DFT results

PET-OMat-S (machine-learned potential) run on TiPtCoAl in P4mm finished: cell volume = 56.52 Å³, number of formula units Z = 1
DFT (PBE) run on Al₃GaAs₄ in Pm3̄m finished: cell volume = 151.5 Å³, number of formula units Z = 1
DFT (r2SCAN) run on K₂AlF₅ in P4/mmm finished: cell volume = 128.5 Å³, number of formula units Z = 1, volume per atom = 16.06 Å³
PET-MAD-S 1.6 (machine-learned potential) run on ordered TiGe₀.₅Si₁.₅ in C222₁ finished: cell volume (24 atoms) = 343.8 Å³
DFT (PBEsol) run on L10 VIr in P4/mmm finished: cell volume (2 atoms) = 26.89 Å³, volume per atom = 13.45 Å³
DFT (r2SCAN) run on Ra2YOsO6 in Fm-3m finished: cell volume = 604.4 Å³, number of atoms in the cell = 40
PET-OMAD-S (machine-learned potential) run on BaNiSe₃ in P6₃/mmc finished: cell volume = 228.3 Å³, number of formula units Z = 2
r2SCAN+rVV10 run on Nb₂Br₇F₃ in C2 finished: cell volume (Z = 4) = 1355 Å³, volume per atom = 28.22 Å³
PET-MAD-S 1.6 (machine-learned potential) run on antiperovskite Sc₃InN finished: cell volume = 88.33 Å³, number of atoms in the cell = 5
DFT (r2SCAN) run on NaBiS₂ in R3̄m finished: cell volume (hexagonal axes) = 285.9 Å³, number of formula units Z = 3
DFT (r2SCAN) run on Sn₄S₆SeTe in R3m finished: cell volume (hexagonal axes) = 915.3 Å³, number of formula units Z = 3, volume per atom = 25.43 Å³
DFT (r2SCAN) run on Ag₃SnGe₄P₆ in I4̄2m finished: cell volume = 1158 Å³, number of atoms in the cell = 56